According to r2SCAN, a molybdenum-on-aluminum substitution in a-AlO (atomic ratio Al:O = 40:60) (site average, Fermi energy at the valence-band edge, relative to body-centred cubic molybdenum and face-centred cubic aluminum) (remark: the same calculation in HSE06 failed its lab check; a learned potential made the glass) has a formation energy (charge +3) of 0.57 eV, a formation energy (charge +2) of 0.87 eV, a formation energy (charge +1) of 2.52 eV, a formation energy (charge 0) of 5.05 eV and a formation energy (charge -1) of 9.14 eV.

At the r2SCAN level, interstitial Ag in amorphous TiO2 (mean over sites, Fermi level at the valence band's top, against fcc Ag) (remark: the same calculation in HSE06 failed its lab check; a learned potential made the glass) shows a formation energy (charge +2) of -1.41 eV, a formation energy (charge +1) of -0.77 eV, a formation energy (charge 0) of 2.10 eV and a formation energy (charge -1) of 5.06 eV.

At the r2SCAN level, a magnesium-on-scandium substitution in a-ScO (atomic ratio Sc:O = 40:60) (averaged over sites, E_F − E_v = 0, μ(Mg) = E(hcp Mg) and μ(Sc) = E(hcp Sc) per atom) (remark: the same calculation in HSE06 failed its lab check; a learned potential made the glass) shows a formation energy (charge 0) of 4.46 eV and a formation energy (charge -1) of 4.70 eV.

At the r2SCAN level, C on Si's site in amorphous ZrSiO4 (mean over sites, Fermi level at the valence band's top, against graphite and Si) (remark: the same calculation in HSE06 failed its lab check; a learned potential made the glass) shows a formation energy (charge +1) of 5.06 eV, a formation energy (charge 0) of 5.27 eV, a formation energy (charge -1) of 9.43 eV and a formation energy (charge -2) of 12.39 eV.

At the HSE06 level, a fluorine-on-oxygen substitution in a-GeO (atomic ratio Ge:O = 33.3:66.7) (mean across sites, Fermi energy at the valence band edge, with molecular F2 and molecular O2 as reference states) (remark: this method failed its lab check; a learned potential made the glass) shows a formation energy (charge +1) of -3.15 eV, a formation energy (charge 0) of 0.80 eV and a formation energy (charge -1) of 4.46 eV.

At the HSE06 level, a chlorine-on-oxygen substitution in a-ZrAlO (atomic ratio Zr:Al:O = 18.2:18.2:63.6) (mean across sites, Fermi energy at the valence band edge, with molecular Cl2 and molecular O2 as reference states) (remark: this method failed its lab check; a learned potential made the glass) shows a formation energy (charge +1) of 0.13 eV.